Simulation summary

With r2SCAN+U, we obtain for rhombohedral Mg3Ni5O8 (magnesium nickel oxide) (space group R-3m) a S_vib(50 K) of 5 J/(mol K), a S_vib(100 K) of 40 J/(mol K), a S_vib(200 K) of 155 J/(mol K), a S_vib(298 K) of 267 J/(mol K), a S_vib(600 K) of 510 J/(mol K) and a S_vib(1000 K) of 706 J/(mol K).

Calculations on orthorhombic LaAsTe (space group Pnma) with r2SCAN+rVV10 yield a S_vib(50 K) of 16.5 J/(mol K), a S_vib(100 K) of 48.9 J/(mol K), a S_vib(200 K) of 93.9 J/(mol K), a S_vib(298 K) of 122.7 J/(mol K), a S_vib(600 K) of 174.0 J/(mol K) and a S_vib(1000 K) of 212.1 J/(mol K).

Calculations on hexagonal NaBaP (sodium barium phosphide) (space group P-62m) with r2SCAN+rVV10 yield a S_vib(50 K) of 14.1 J/(mol K), a S_vib(100 K) of 42.0 J/(mol K), a S_vib(200 K) of 84.6 J/(mol K), a S_vib(298 K) of 112.8 J/(mol K), a S_vib(600 K) of 163.8 J/(mol K) and a S_vib(1000 K) of 201.6 J/(mol K).

Calculations on hexagonal ZrSe2 (zirconium selenide) (space group P6_3mc) with r2SCAN+rVV10 yield a S_vib(50 K) of 12.0 J/(mol K), a S_vib(100 K) of 38.7 J/(mol K), a S_vib(200 K) of 80.7 J/(mol K), a S_vib(298 K) of 108.6 J/(mol K), a S_vib(600 K) of 159.6 J/(mol K) and a S_vib(1000 K) of 197.4 J/(mol K).